Calculated properties

Q: What does HSE06 give for CaN6 (Fddd) (wavelength: 589)?
A: The index of refraction at λ = 589 nm (HSE06) is 1.91 and the HSE06 birefringence at 589 nm is 0.687.